Calculated properties

Q: What does PBEsol give for rhombohedral Mo2C (space group #166)?
A: The cell volume V (hexagonal axes, Z = 3) is 109.3 Å³.

Q: What does r2SCAN give for BiAsO3 (space group P212121)?
A: The cell volume V (Z = 4) is 306.2 Å³.

Task: estimate the r2SCAN result for tetragonal NiO (space group #131).
Answer: cell volume V (4 atoms) 38.59 Å³

Q: What does PBEsol give for tetragonal Cs2Rb2OAt2 (space group #139)?
A: The cell volume V (14 atoms) is 608.5 Å³.